r2SCAN+rVV10 run on Sb8S3 [R-3m] finished: CIELAB lightness L* = 81, CIE 1976 a* coordinate = -2, b* value = -1, C*ab = 2
r²SCAN run on Al2Pt4Pd3 [C2/m] finished: CIELAB lightness L* = 84, CIE 1976 a* coordinate = -1, b* value = 4, C*ab = 4
r²SCAN run on Al2NiV [P4/mmm] finished: CIELAB lightness L* = 81, CIE 1976 a* coordinate = -4, b* value = 6, C*ab = 7
r²SCAN run on ZnIrZr4 [I422] finished: CIELAB lightness L* = 80, CIE 1976 a* coordinate = 1, b* value = 2, C*ab = 2
r2SCAN+rVV10 run on NiAuBi3 [P21/m] finished: CIELAB lightness L* = 83, CIE 1976 a* coordinate = 0.00, b* value = 2, C*ab = 2
r²SCAN run on CuPdBa3 [P21/m] finished: CIELAB lightness L* = 75, CIE 1976 a* coordinate = 0.00, b* value = 9, C*ab = 9
r²SCAN run on Rh12Sc4P [Im-3m] finished: CIELAB lightness L* = 78, CIE 1976 a* coordinate = 4, b* value = 1, C*ab = 4
r²SCAN run on SrCaAgZn [F-43m] finished: CIELAB lightness L* = 68, CIE 1976 a* coordinate = 13, b* value = -12, C*ab = 17
r²SCAN run on SrAg2Zn3 [P6/mmm] finished: CIELAB lightness L* = 88, CIE 1976 a* coordinate = -2, b* value = 8, C*ab = 8
r²SCAN run on Au7Sr2Sb [P-4m2] finished: CIELAB lightness L* = 79, CIE 1976 a* coordinate = 4, b* value = 9, C*ab = 10
r²SCAN run on CaScAu4 [P4/mmm] finished: CIELAB lightness L* = 75, CIE 1976 a* coordinate = -7, b* value = 6, C*ab = 9
r²SCAN run on Ti5Hf [Immm] finished: CIELAB lightness L* = 81, CIE 1976 a* coordinate = 0.00, b* value = 4, C*ab = 4
r²SCAN run on TiCrMn2 [Fm-3m] finished: CIELAB lightness L* = 78, CIE 1976 a* coordinate = 4, b* value = 7, C*ab = 8
r²SCAN run on Ir3Rh3Ti2 [Pm] finished: CIELAB lightness L* = 83, CIE 1976 a* coordinate = 0.00, b* value = -4, C*ab = 4
r²SCAN run on AuCu4Gd [F-43m] finished: CIELAB lightness L* = 78, CIE 1976 a* coordinate = -4, b* value = -2, C*ab = 4
r2SCAN+rVV10 run on Ag2AuSbTe4 [P2/m] finished: CIELAB lightness L* = 83, CIE 1976 a* coordinate = -3, b* value = -1, C*ab = 3
r²SCAN run on Ga3NiLa2 [Fmmm] finished: CIELAB lightness L* = 73, CIE 1976 a* coordinate = -1, b* value = -3, C*ab = 3
r²SCAN run on IrMoHf2 [P4/mmm] finished: CIELAB lightness L* = 77, CIE 1976 a* coordinate = 4, b* value = 4, C*ab = 6
r²SCAN run on ZnPt3La2 [Fmmm] finished: CIELAB lightness L* = 73, CIE 1976 a* coordinate = 1, b* value = -2, C*ab = 3
r²SCAN run on IrCo4Hf [F-43m] finished: CIELAB lightness L* = 78, CIE 1976 a* coordinate = 6, b* value = -2, C*ab = 6
r²SCAN run on Mg15Si [P-6m2] finished: CIELAB lightness L* = 95, CIE 1976 a* coordinate = 0.00, b* value = 0.00, C*ab = 0.00
r²SCAN run on CaLaRh4Sn2 [P-6m2] finished: CIELAB lightness L* = 78, CIE 1976 a* coordinate = 0.00, b* value = 3, C*ab = 3
r²SCAN run on Cr3TiGe2C2 [P3m1] finished: CIELAB lightness L* = 76, CIE 1976 a* coordinate = 1, b* value = 0.00, C*ab = 1
r²SCAN run on Mo3WTa2 [Cmmm] finished: CIELAB lightness L* = 77, CIE 1976 a* coordinate = 3, b* value = 0.00, C*ab = 3
r²SCAN run on cubic V3Si finished: CIELAB lightness L* = 81, CIE 1976 a* coordinate = 1, b* value = 0.00
r²SCAN run on In2Au9Cu [P4/mmm] finished: CIELAB lightness L* = 84, CIE 1976 a* coordinate = 5, b* value = 8, C*ab = 9
r²SCAN run on Ga2ZnIr4Sc [P4/mmm] finished: CIELAB lightness L* = 74, CIE 1976 a* coordinate = -2, b* value = -5, C*ab = 5
r²SCAN run on YRhPt [Imma] finished: CIELAB lightness L* = 83, CIE 1976 a* coordinate = -1, b* value = 0.00, C*ab = 1
r²SCAN run on ZnPdCoHf [F-43m] finished: CIELAB lightness L* = 77, CIE 1976 a* coordinate = -6, b* value = 9, C*ab = 11
r²SCAN run on Pt6Mn2B [Fm-3m] finished: CIELAB lightness L* = 83, CIE 1976 a* coordinate = -2, b* value = 5, C*ab = 5
r²SCAN run on La2CoAgN [P4/mmm] finished: CIELAB lightness L* = 76, CIE 1976 a* coordinate = -1, b* value = 5, C*ab = 5
r²SCAN run on Ru6TaZr5 [Immm] finished: CIELAB lightness L* = 76, CIE 1976 a* coordinate = 1, b* value = 0.00, C*ab = 1